First-principles data

MACE-MPA-0 (machine-learned potential) predicts that Mo₂FeCoIr₄ intermetallic (space group Pmmm, #47) (m/n superlattice, m = 1, n = 1) has a bulk modulus of 307 GPa.

HSE06 hybrid DFT gives S on the O site (site 1 of 14) in La₂Si₂O₇ (space group P1, #1) (on 1 of 28 sublattice sites) a computed widest gap near the Fermi level of 5.359 eV and a computed gap between filled and empty levels of 5.359 eV.

r2SCAN meta-GGA gives Sb at infinite dilution in FeNi₃ intermetallic (space group I4/mmm, #139) (remark: it replaces Fe; with a chemical potential of -0.24 eV for the replaced atom) a heat of solution from its element of 0.29 eV.

r2SCAN+U and HSE06 predicts that FeMg₂SbO₆ (space group R3, #146) has a highest polar longitudinal frequency of 752 cm-1.

PBE0 predicts that Mg on the Al site in 2H-AlN has a transition level above valence band (0/-1) of 1.04 eV. Experiment gives AlN (wurtzite, P63mc) a defect level above the valence band of 510 meV (for Mg, acceptor activation energy).

HSE06 hybrid DFT predicts that a (0 0 1)-oriented RbVO₂(SeO₄)·3H₂O surface (space group P2₁, #4) (terminated by O over H, from the bulk band edges) has a surface ionization energy of 8.36 eV.

r2SCAN meta-GGA predicts that NiZnGa4 (space group P4/mcc) has a plasma frequency of 7.33 eV, a rms Fermi velocity of 9.59 ×10⁵ m/s, a resistivity times mean free path of 9.51 ×10⁻¹⁶ Ω m², a lowest plasma frequency of 7.27 eV, a highest plasma frequency of 7.36 eV and a resistivity times mean free path along best axis of 9.49 ×10⁻¹⁶ Ω m².

r2SCAN meta-GGA predicts that Rb2CuV2O4(PO4)2 (space group P21/c) has a hole mass (normal to the bc plane) of 5.1 m_e and a hole mass (along b) of 39 m_e.